Simulation summary

When TiVO4 (I41md) is calculated with PBE+U, the total spin moment per formula unit is 1.00 μB.

When LaFe₂Al₅ (Immm, No. 71) is calculated with r2SCAN meta-GGA, the magnetic moment is 0.00 μB/formula unit.

We ran N12-SX on Ag₂AlFeS₄ (I4̄, No. 82) (remark: another spin order may be lower) and found that its total spin moment is 5.00 μB per formula unit.

When SmMg₂Cu₂Sb₃ (P3m1, No. 156) is calculated with r2SCAN meta-GGA (remark: 4f moments left out), the total spin moment per formula unit is 0.00 μB.

When NiC₂N₂SeS (Cm, No. 8) is calculated with r²SCAN+rVV10 (remark: another spin order may be lower), the magnetic moment is 2.00 μB/formula unit.

When DyIrIn (P6̄2m, No. 189) is calculated with r2SCAN meta-GGA (remark: 4f moments left out), the M_tot per f.u. is 0.00 Bohr magnetons.

We ran r2SCAN meta-GGA on Bi₃O₄F (I23, No. 197) and found that its magnetic moment is 0.00 μB/formula unit.

We ran r2SCAN meta-GGA on Gd₆TeO₁₂ (R3̄, No. 148) and found that its total spin moment per formula unit is 0.00 μB.

We ran r²SCAN+U+rVV10 on RbFe₂Br₆ (C2, No. 5) and found that its net magnetic moment is 0.00 μB/formula unit.

When ThHf₆ZrO₁₆ (P4̄2m, No. 111) is calculated with r2SCAN meta-GGA, the magnetic moment is 0.00 μB per formula unit.

When Zr₇NbN₈ (Fm3̄m, No. 225) is calculated with r2SCAN meta-GGA, the net moment is 0.00 μB/formula unit.

We ran AM05 on CuNi3V4O14 (P1) (remark: another spin order may be lower) and found that its total spin moment is 7.00 μB per formula unit.